Compound; Space group; Method; Remark; Result
8H hexagonal perovskite LiBa₄Ta₃O₁₂; -; r2SCAN+D3; -; "unit cell volume 551.6 Å³; number of atoms in the cell 40"
In3PO4; P63; DFT (r2SCAN); -; "volume of the conventional unit cell (16 atoms) 290.2 Å³; volume per atom 18.14 Å³"
ordered RhSn₀.₅Ge₀.₅; P2₁; DFT (r2SCAN); -; unit cell volume (8 atoms) 127.5 Å³
potassium indium telluride (KInTe₂); I4̄2d; DFT (r2SCAN); -; "unit cell volume 651.2 Å³; number of formula units Z 4"
AlPOSe3; P1; MACE-MPA-0 (machine-learned potential); -; "unit cell volume 150.4 Å³; number of atoms in the cell 6"
Cu₂Te₂Se; R3̄m; DFT (r2SCAN); -; "unit cell volume (hexagonal axes) 332.6 Å³; number of formula units Z 3"
sodium actinium sulfide (NaAcS₂); R3̄m; DFT (r2SCAN); -; volume of the conventional unit cell (hexagonal axes, Z = 3) 329.8 Å³
ordered Hg₀.₅Zn₀.₅S₀.₇₅Te₀.₂₅; P4mm; DFT (r2SCAN); -; "unit cell volume 176.8 Å³; number of atoms in the cell 8"
scandium thallium telluride (ScTlTe₂); R3̄m; DFT (r2SCAN); -; "cell volume V (hexagonal axes) 382.3 Å³; number of formula units Z 3; volume per atom 31.86 Å³"
KScHf2O6; Amm2; revPBE; -; cell volume V (Z = 2) 285.5 Å³
KYP₂O₇ (potassium yttrium diphosphate); Cmcm; DFT (r2SCAN); -; unit cell volume (Z = 4) 645.9 Å³
YGeSbTe₄; I4̄m2; DFT-PBEsol; -; "volume of the conventional unit cell 437.0 Å³; number of atoms in the cell 14; volume per atom 31.21 Å³"
double perovskite Ba₂MnMoO₆; Fm3̄m; DFT-PBEsol; doubtful; cell volume V (Z = 4) 516.8 Å³
BaNi₂Cu intermetallic; R3̄m; DFT (r2SCAN); -; "unit-cell volume (hexagonal axes) 237.5 Å³; number of formula units Z 3"
Zr6C; P-31m; hybrid DFT (HSE06); -; "unit cell volume 148.5 Å³; number of atoms in the cell 7"
BaSrNiWO6; F-43m; r2SCAN+U; -; "unit cell volume 511.6 Å³; number of atoms in the cell 40"